With r²SCAN, we obtain for crystalline TaTiN2 on an a-ZrO2 substrate, interfacial oxygen 7 nm⁻² (remark: a learned potential made the glass; this method failed its lab check) an effective work function of 4.944 eV.
Calculations on crystalline TaZrC2 on an a-Al2O3 substrate, interfacial oxygen 7 nm⁻² with r²SCAN (remark: a learned potential made the glass; this method failed its lab check) yield an effective work function of 4.487 eV.
Calculations on TcZr on an a-ZrO2 substrate with r²SCAN (remark: a learned potential made the glass; this method failed a lab check: effective work function on HfO₂) yield an effective work function of 3.859 eV.
With r²SCAN, we obtain for crystalline HfZrN2 on an a-Al2O3 substrate, interfacial oxygen 7 nm⁻² (remark: a learned potential made the glass; this method failed its lab check) an effective work function of 4.612 eV.
With r²SCAN, we obtain for Ni3Ru on an a-HfSiO4 substrate (remark: a learned potential made the glass; this method failed a lab check: effective work function on HfO₂) an effective work function of 4.673 eV.
Calculations on Tl3Sn on an a-Al2O3 substrate with r²SCAN (remark: a learned potential made the glass; this method failed a lab check: effective work function on HfO₂) yield an effective work function of 3.92 eV.
Calculations on crystalline IrMo on an a-ZrO2 substrate, interfacial oxygen 7 nm⁻² with r²SCAN (remark: a learned potential made the glass; this method failed its lab check) yield an effective work function of 5.143 eV.
With r²SCAN, we obtain for Pd3Sr on an a-SiO2 substrate (remark: a learned potential made the glass) an effective work function of 3.430 eV, a work function of the parted electrode of 2.304 eV and a unrelaxed work of separation of 1.171 J/m².